Simulation summary

Within r²SCAN+rVV10, Ba6AgSe2I3 in #12 is found to have a per-atom electron population of the occupied I(5p) states of 5.7 and a centre of gravity of the occupied I 5p states with respect to the Fermi energy of -5.40 eV.
C7H6AuCl3N2 in #9 was studied in r²SCAN+rVV10, where its mean net atomic charge of Au from Bader analysis equals 0.87 e, its mean net atomic charge of C from Bader analysis equals 0.19 e, its mean net atomic charge of N from Bader analysis equals -1.21 e, its mean net atomic charge of H from Bader analysis equals 0.24 e and its mean net atomic charge of Cl from Bader analysis equals -0.41 e.
CsCeGeTe3 in #63 was studied in r²SCAN+rVV10, where its absolute value of the spin moment μS at the Ce site (SOC included) equals 1.05 μB.
tetragonal AlInP2(112) [zincblende (110)] with a tetragonal CuInS2(110) overlayer, lattice match 2 was studied in r²SCAN+rVV10 (remark: not checked against measurements), where its valence band offset of the film with respect to the substrate equals 0.48 eV and its conduction band offset of the film with respect to the substrate equals -0.97 eV.
Within r²SCAN, Al2CO in #166 (at T = 600 K) is found to have a wavenumber below which modes carry 50% of the heat in a polycrystal with 100 nm grains of 225 cm⁻¹ and a wavenumber below which modes carry 90% of the heat in a polycrystal with 100 nm grains of 435 cm⁻¹.
Nd3Ga3Ge2O10S3 in #190 (structure relaxed at the r²SCAN level) was studied in PBE0 (remark: 4f levels left out), where its calculated energy band gap equals 5.31 eV.
Within WC, Sc2C in #164 ((0001) biaxial strain, ε = -1.5%) is found to have an electronic DOS in a window of about ±0.2 eV centered on the Fermi energy of 0.868 states/eV per atom and an average vF of 2.131 10⁵ m/s.
Within r²SCAN, the neutral Ba vacancy (V_Ba) in beta-Ba2TiO4 (Wyckoff 4e, x = 0.31, y = 0.16, z = 0.07, barium-rich growth conditions) is found to have a defect formation energy of 8.77 eV.
Within r²SCAN+rVV10 with dielectric-dependent hybrid r²SCAN band edges, P-4m2 InGaP2(112) [zincblende (110)] on Fd-3m Si(110), fit 2 (remark: not checked against measurements) is found to have a valence band offset of the film with respect to the substrate of -0.28 eV and a conduction band offset of the film with respect to the substrate of 0.50 eV.
TiTaMo2 in #63 was studied in r²SCAN, where its formation energy from the elements equals -0.10 eV atom⁻¹.
Within r²SCAN, NaInSiF6 in #149 is found to have an energy offset between the first and second valence bands of 2.46 eV.
Nb3SBr7 in #156 was studied in r²SCAN+rVV10, where its distance to the convex hull equals 0.0 meV atom⁻¹, its cohesive energy (E_coh) equals 4.27 eV atom⁻¹ and its mass density equals 5.22 g cm⁻³.